SnSe2 on In2Se3-oct by r²SCAN+rVV10 with HSE06 band edges -> electron barrier from the lower sheet into the upper 0.321 eV
tetragonal FeLiKBr4 (I-4) by HSE06 -> sizes of the largest moments within atomic spheres (Fe) 3.57 μB